formula	symmetry	method	magnetic moment per atom [μ_B/atom]
InAl3Te6	Cm	r²SCAN	0.0
KIr4B4	I4/m	r²SCAN	0.0
Th2GeP	R-3m	GGA-PBEsol	0.0
NaLaTa2O7	I-4m2	r²SCAN	0.0
Li2Mn3CuP3	Imm2	r²SCAN	0.0
LaNiGe2Si	Imm2	r²SCAN	0.0
Ba2InTaO6	R-3m	r²SCAN	0.0
Rb2ZnSiTe4	C2	r²SCAN	0.0